Simulation summary

| Formula | Space group | Functional | Second-order elastic constant C44 [GPa] | Second-order elastic constant C55 [GPa] | Second-order elastic constant C66 [GPa] | Second-order elastic constant C15 [GPa] | Second-order elastic constant C25 [GPa] | Second-order elastic constant C35 [GPa] |
|---|---|---|---|---|---|---|---|---|
| LiScSi2O6 clinopyroxene | C2/c | r2SCAN | 74.6 | 64.6 | 84.9 | 17.8 | 7.8 | -2.3 |